Calculated properties

cubic TiAuAl (F4̄3m) / r2SCAN meta-GGA / electron density of states mass: 1.8 m_e / effective density of conduction states at 300 K: 6.2e+19 per cm³ / distance to the next conduction band: 0.16 eV / hole mass: 2.1 m_e / hole density of states mass: 11 m_e / effective density of valence states at 300 K: 8.6e+20 per cm³
hexagonal Sc₂Mn₃Ir (P6₃/mmc) / r²SCAN+SOC / orbital moments (spins along [210], Sc): 0.001 μB / orbital moments (spins along [210], Mn): 0.027 μB